[PBE+D3(BJ)] Ga2NAs in R3m: volume of the conventional unit cell (hexagonal axes, Z = 3) = 204.3 Å³
[r²SCAN] Sc3Hf2Zr3 in Immm: conventional cell volume = 373.3 Å³, number of atoms in the cell = 16, volume per atom = 23.33 Å³
[r2SCAN+rVV10] Ag2MgGaSe4 in I-4: unit cell volume = 403.2 Å³, number of formula units Z = 2
[MACE-MPA-0 (machine-learned potential)] SiPtO4 in Cmmm: unit cell volume (12 atoms) = 116.5 Å³
[CHGNet 0.3.0 (machine-learned potential)] NbW2 in No. 69: unit cell volume = 201.5 Å³, number of formula units Z = 4
[r²SCAN] In2Al2SbAs3 in P-4m2: cell volume V = 215.9 Å³, number of formula units Z = 1
[r²SCAN] K2NiP2 in No. 63: volume of the unit cell = 460.8 Å³, number of atoms in the cell = 20
[DFT-LDA] Y2Pt4ZnPb3 in No. 115: unit-cell volume = 205.9 Å³, number of formula units Z = 1, volume per atom = 20.59 Å³
[LDA+U] K2HfTeO6 in No. 225: unit cell volume = 498.7 Å³, number of atoms in the cell = 40
[r2SCAN+rVV10] BaBe2P2 in No. 139: conventional cell volume (10 atoms) = 179.0 Å³
[r²SCAN] MgZn4(Se2O4)(Se2O5)2(SeO3)2 in No. 1: volume of the unit cell = 446.5 Å³, number of formula units Z = 1
[optB88-vdW] LaZrC in No. 59: conventional cell volume = 132.2 Å³, number of atoms in the cell = 6, volume per atom = 22.04 Å³